Calculated properties

Crystal & Space group & Theory & Result \\
\hline
Y$_3$Ag & Immm, #71 & r2SCAN & imaginary dielectric function ε$_2$ (interband only) at 3 eV 8.3; imaginary dielectric function ε$_2$ (interband only) at 5 eV 4.3 \\
Sn$_8$Sb$_3$ & R$\bar{3}$m, #166 & r2SCAN+rVV10 & imaginary dielectric function ε$_2$ (interband only) at 0.5 eV 166; imaginary dielectric function ε$_2$ (interband only) at 0.75 eV 80; imaginary dielectric function ε$_2$ (interband only) at 1 eV 75; imaginary dielectric function ε$_2$ (interband only) at 1.25 eV 49; imaginary dielectric function ε$_2$ (interband only) at 1.5 eV 31; imaginary dielectric function ε$_2$ (interband only) at 2 eV 15 \\
Sc$_4$HfZn$_5$ & P4/mmm, #123 & r2SCAN & imaginary dielectric function ε$_2$ (interband only) at 3 eV 13; imaginary dielectric function ε$_2$ (interband only) at 5 eV 6.4 \\
Pd9In2Bi & P4/mmm & r2SCAN & imaginary dielectric function ε$_2$ (interband only) at 0.5 eV 41; imaginary dielectric function ε$_2$ (interband only) at 0.75 eV 36; imaginary dielectric function ε$_2$ (interband only) at 1 eV 36; imaginary dielectric function ε$_2$ (interband only) at 1.25 eV 48; imaginary dielectric function ε$_2$ (interband only) at 1.5 eV 44; imaginary dielectric function ε$_2$ (interband only) at 2 eV 29 \\
SrAuSn & P$\bar{6}$m2, #187 & r2SCAN & imaginary dielectric function ε$_2$ (interband only) at 0.5 eV 10; imaginary dielectric function ε$_2$ (interband only) at 0.75 eV 9.0; imaginary dielectric function ε$_2$ (interband only) at 1 eV 13; imaginary dielectric function ε$_2$ (interband only) at 1.25 eV 12; imaginary dielectric function ε$_2$ (interband only) at 1.5 eV 7.6; imaginary dielectric function ε$_2$ (interband only) at 2 eV 20 \\
Ca$_3$AgSn$_{12}$ & P4/mmm, #123 & r2SCAN & imaginary dielectric function ε$_2$ (interband only) at 3 eV 7.1; imaginary dielectric function ε$_2$ (interband only) at 5 eV 4.7 \\
LaIrCuAl$_5$ & Imm2, #44 & r2SCAN & imaginary dielectric function ε$_2$ (interband only) at 3 eV 13; imaginary dielectric function ε$_2$ (interband only) at 5 eV 8.6 \\
LiScGe & P$\bar{6}$2m, #189 & r2SCAN & imaginary dielectric function ε$_2$ (interband only) at 0.5 eV 10; imaginary dielectric function ε$_2$ (interband only) at 0.75 eV 9.4; imaginary dielectric function ε$_2$ (interband only) at 1 eV 16; imaginary dielectric function ε$_2$ (interband only) at 1.25 eV 21; imaginary dielectric function ε$_2$ (interband only) at 1.5 eV 21; imaginary dielectric function ε$_2$ (interband only) at 2 eV 25 \\
ScRh$_2$PtB & P4/mmm, #123 & r2SCAN & imaginary dielectric function ε$_2$ (interband only) at 0.5 eV 13; imaginary dielectric function ε$_2$ (interband only) at 0.75 eV 16; imaginary dielectric function ε$_2$ (interband only) at 1 eV 21; imaginary dielectric function ε$_2$ (interband only) at 1.25 eV 33; imaginary dielectric function ε$_2$ (interband only) at 1.5 eV 34; imaginary dielectric function ε$_2$ (interband only) at 2 eV 27 \\
Y$_4$GeN$_3$ & P6$_3$/mmc, #194 & r2SCAN & imaginary dielectric function ε$_2$ (interband only) at 3 eV 6.3; imaginary dielectric function ε$_2$ (interband only) at 5 eV 5.0 \\
Mg14CuAl & P-6m2 & r2SCAN & imaginary dielectric function ε$_2$ (interband only) at 0.5 eV 138; imaginary dielectric function ε$_2$ (interband only) at 0.75 eV 112; imaginary dielectric function ε$_2$ (interband only) at 1 eV 88; imaginary dielectric function ε$_2$ (interband only) at 1.25 eV 59; imaginary dielectric function ε$_2$ (interband only) at 1.5 eV 35; imaginary dielectric function ε$_2$ (interband only) at 2 eV 11 \\
LaAlSi & I$\bar{4}$m2, #119 & r2SCAN & imaginary dielectric function ε$_2$ (interband only) at 0.5 eV 68; imaginary dielectric function ε$_2$ (interband only) at 0.75 eV 49; imaginary dielectric function ε$_2$ (interband only) at 1 eV 33; imaginary dielectric function ε$_2$ (interband only) at 1.25 eV 29; imaginary dielectric function ε$_2$ (interband only) at 1.5 eV 24; imaginary dielectric function ε$_2$ (interband only) at 2 eV 15 \\
ZrTi2 & Cmcm & r2SCAN & imaginary dielectric function ε$_2$ (interband only) at 0.5 eV 52; imaginary dielectric function ε$_2$ (interband only) at 0.75 eV 58; imaginary dielectric function ε$_2$ (interband only) at 1 eV 50; imaginary dielectric function ε$_2$ (interband only) at 1.25 eV 38; imaginary dielectric function ε$_2$ (interband only) at 1.5 eV 34; imaginary dielectric function ε$_2$ (interband only) at 2 eV 30 \\
PtSnGe & F$\bar{4}$3m, #216 & r2SCAN & imaginary dielectric function ε$_2$ (interband only) at 0.5 eV 40; imaginary dielectric function ε$_2$ (interband only) at 0.75 eV 28; imaginary dielectric function ε$_2$ (interband only) at 1 eV 26; imaginary dielectric function ε$_2$ (interband only) at 1.25 eV 26; imaginary dielectric function ε$_2$ (interband only) at 1.5 eV 21; imaginary dielectric function ε$_2$ (interband only) at 2 eV 19 \\
UCo$_3$B$_2$ & P6/mmm, #191 & r2SCAN & imaginary dielectric function ε$_2$ (interband only) at 3 eV 19; imaginary dielectric function ε$_2$ (interband only) at 5 eV 9.6 \\
Mg6In5Sb & P2/m & r2SCAN & imaginary dielectric function ε$_2$ (interband only) at 0.5 eV 146; imaginary dielectric function ε$_2$ (interband only) at 0.75 eV 62; imaginary dielectric function ε$_2$ (interband only) at 1 eV 38; imaginary dielectric function ε$_2$ (interband only) at 1.25 eV 28; imaginary dielectric function ε$_2$ (interband only) at 1.5 eV 21; imaginary dielectric function ε$_2$ (interband only) at 2 eV 23 \\
Ba$_2$InRhO$_6$ & Fm$\bar{3}$m, #225 & r2SCAN & imaginary dielectric function ε$_2$ (interband only) at 0.5 eV 1.6; imaginary dielectric function ε$_2$ (interband only) at 0.75 eV 0.10; imaginary dielectric function ε$_2$ (interband only) at 1 eV 0.30; imaginary dielectric function ε$_2$ (interband only) at 1.25 eV 4.5; imaginary dielectric function ε$_2$ (interband only) at 1.5 eV 3.0; imaginary dielectric function ε$_2$ (interband only) at 2 eV 4.5 \\
PtSbSe$_4$ & C2/m, #12 & r2SCAN+rVV10 & imaginary dielectric function ε$_2$ (interband only) at 0.5 eV 5.3; imaginary dielectric function ε$_2$ (interband only) at 0.75 eV 6.9; imaginary dielectric function ε$_2$ (interband only) at 1 eV 7.0; imaginary dielectric function ε$_2$ (interband only) at 1.25 eV 9.3; imaginary dielectric function ε$_2$ (interband only) at 1.5 eV 8.6; imaginary dielectric function ε$_2$ (interband only) at 2 eV 12 \\
BaCuAl6 & P4/mmm & r2SCAN & imaginary dielectric function ε$_2$ (interband only) at 0.5 eV 48; imaginary dielectric function ε$_2$ (interband only) at 0.75 eV 40; imaginary dielectric function ε$_2$ (interband only) at 1 eV 22; imaginary dielectric function ε$_2$ (interband only) at 1.25 eV 23; imaginary dielectric function ε$_2$ (interband only) at 1.5 eV 23; imaginary dielectric function ε$_2$ (interband only) at 2 eV 28 \\
Y$_4$Ni$_2$GaGe$_4$ & C2/m, #12 & r2SCAN & imaginary dielectric function ε$_2$ (interband only) at 3 eV 14; imaginary dielectric function ε$_2$ (interband only) at 5 eV 8.7 \\
Mn$_2$Rh$_4$GaGe & R$\bar{3}$m, #166 & r2SCAN & imaginary dielectric function ε$_2$ (interband only) at 0.5 eV 13; imaginary dielectric function ε$_2$ (interband only) at 0.75 eV 24; imaginary dielectric function ε$_2$ (interband only) at 1 eV 28; imaginary dielectric function ε$_2$ (interband only) at 1.25 eV 25; imaginary dielectric function ε$_2$ (interband only) at 1.5 eV 22; imaginary dielectric function ε$_2$ (interband only) at 2 eV 19 \\
Mg$_3$RhAu$_2$Ga$_3$ & P$\bar{6}$2m, #189 & r2SCAN & imaginary dielectric function ε$_2$ (interband only) at 3 eV 16; imaginary dielectric function ε$_2$ (interband only) at 5 eV 5.1 \\
Ir$_2$Cu & P$\bar{3}$m1, #164 & r2SCAN & imaginary dielectric function ε$_2$ (interband only) at 3 eV 16; imaginary dielectric function ε$_2$ (interband only) at 5 eV 6.8 \\
TiVW$_6$ & P4/mmm, #123 & r2SCAN & imaginary dielectric function ε$_2$ (interband only) at 3 eV 18; imaginary dielectric function ε$_2$ (interband only) at 5 eV 22 \\